Task: estimate the DFT-r2SCAN result for V6CuCo [Pm-3].
Answer: cell volume 100.5 Å³ and number of formula units Z 1

Q: What does MACE-MPA-0 (machine-learned potential) give for ordered Sn$_2$Ge$_{0.5}$Si$_{0.5}$O$_4$ [P3m1]?
A: The cell volume is 234.4 Å³, the number of atoms in the cell is 14 and the volume per atom is 16.74 Å³.

Q: What does r2SCAN+rVV10 give for SbScSeY [R3m]?
A: The cell volume (hexagonal axes, 12 atoms) is 297.2 Å³ and the volume per atom is 24.77 Å³.

Q: What does AM05 give for ordered Hg$_{0.5}$Zn$_{0.5}$S [R3m]?
A: The cell volume (hexagonal axes, 24 atoms) is 538.3 Å³.

Q: What does r2SCAN+rVV10 give for C$_3$Ge$_2$HfSi$_4$ [R3m]?
A: The cell volume (hexagonal axes) is 418.5 Å³, the number of formula units Z is 3 and the volume per atom is 13.95 Å³.

Task: estimate the r2SCAN+rVV10 result for AuSn2Bi [R3m].
Answer: cell volume (hexagonal axes, Z = 3) 322.7 Å³

Task: estimate the DFT-HSE06 result for ordered CoAlSi$_{0.5}$Ge$_{0.5}$ [Imma].
Answer: cell volume 328.6 Å³ and number of atoms in the cell 24

Task: estimate the DFT-PBEsol result for GaMoO$_4$ [I4$_1$/a].
Answer: cell volume (Z = 4) 231.0 Å³ and volume per atom 9.626 Å³

Q: What does r2SCAN+U give for Co$_3$Ge$_2$LiO$_8$ [C2/m]?
A: The cell volume (28 atoms) is 278.9 Å³.

Task: estimate the DFT-PBEsol result for ordered Ba$_{0.5}$Ca$_{0.5}$Mg$_3$La$_2$ [I4/mmm].
Answer: cell volume 753.3 Å³ and number of atoms in the cell 24

Q: What does DFT (LDA) give for ordered Sn$_{0.25}$Ge$_{0.75}$Se$_{0.75}$Te$_{0.25}$ [Pm]?
A: The cell volume is 191.9 Å³, the number of atoms in the cell is 8 and the volume per atom is 23.99 Å³.

Task: estimate the DFT-HSE06 result for Cu$_2$Ga$_2$La [I4/mmm].
Answer: cell volume 187.4 Å³ and number of atoms in the cell 10

Task: estimate the DFT-PBEsol result for Al$_2$Ga$_2$InN$_5$ [Cm].
Answer: cell volume 234.2 Å³ and number of formula units Z 2

Task: estimate the DFT-r2SCAN result for YScAl2 [Fm-3m].
Answer: cell volume 340.0 Å³, number of formula units Z 4 and volume per atom 21.25 Å³

Task: estimate the DFT-PBEsol result for GaIn$_2$Sb$_3$ [Cmc2$_1$].
Answer: cell volume (24 atoms) 780.1 Å³ and volume per atom 32.51 Å³

Task: estimate the PET-OMAD-S (machine-learned potential) result for As$_5$In$_6$P [P3m1].
Answer: cell volume (12 atoms) 333.3 Å³

Task: estimate the DFT-r2SCAN result for CrPa$_2$Si$_2$ [C2/m].
Answer: cell volume 388.8 Å³ and number of formula units Z 4

Task: estimate the r2SCAN+U result for F$_4$NiPb [C2/c].
Answer: cell volume 321.6 Å³ and number of formula units Z 4

Task: estimate the DFT-PBEsol result for Co$_2$Ga$_3$Ti$_3$ [P$\bar{6}$2m].
Answer: cell volume 111.5 Å³, number of atoms in the cell 8 and volume per atom 13.94 Å³

Q: What does DFT-PBE give for GaLiO$_2$ [Pna2$_1$]?
A: The cell volume is 178.8 Å³ and the number of formula units Z is 4.

Task: estimate the PET-OMat-S (machine-learned potential) result for AlGaInN$_3$ [Imm2].
Answer: cell volume (Z = 2) 152.0 Å³ and volume per atom 12.67 Å³

Task: estimate the r2SCAN-L result for NbSe$_4$Tl$_3$ [I$\bar{4}$3m].
Answer: cell volume 507.2 Å³, number of atoms in the cell 16 and volume per atom 31.70 Å³

Task: estimate the DFT-PBEsol result for ordered Ta$_{0.5}$Nb$_{0.5}$MoP$_2$ [Pmm2].
Answer: cell volume 118.4 Å³, number of atoms in the cell 8 and volume per atom 14.80 Å³

Task: estimate the DFT-PBEsol result for InNTi$_3$ [Pm$\bar{3}$m].
Answer: cell volume (Z = 1) 71.51 Å³

Task: estimate the DFT-r2SCAN result for Au$_3$Ba$_3$Sn [C2/m].
Answer: cell volume 910.3 Å³, number of atoms in the cell 28 and volume per atom 32.51 Å³

Task: estimate the DFT-r2SCAN result for Co$_2$CrIn [Fm$\bar{3}$m].
Answer: cell volume 218.6 Å³ and number of atoms in the cell 16

Q: What does DFT-HSE06 give for BaInO$_6$SbSr [R3]?
A: The cell volume (hexagonal axes) is 413.1 Å³, the number of atoms in the cell is 30 and the volume per atom is 13.77 Å³.

Task: estimate the PET-OMat-S (machine-learned potential) result for Cd$_4$Pb$_2$SSe$_5$ [P3m1].
Answer: cell volume 386.8 Å³ and number of formula units Z 1

Q: What does r2SCAN+U give for Ba$_3$FeNb$_2$O$_9$ [P$\bar{3}$m1]?
A: The cell volume (15 atoms) is 207.9 Å³.

Q: What does GFN1-xTB (tight binding) give for BeSe [P4$_2$/mnm]?
A: The cell volume is 143.0 Å³, the number of formula units Z is 4 and the volume per atom is 17.87 Å³.

Task: estimate the DFT-r2SCAN result for Au$_8$Cu$_2$Sn [C2/m].
Answer: cell volume (Z = 2) 374.9 Å³ and volume per atom 17.04 Å³

Task: estimate the DFT-r2SCAN result for BePtZn [Cmcm].
Answer: cell volume (12 atoms) 146.3 Å³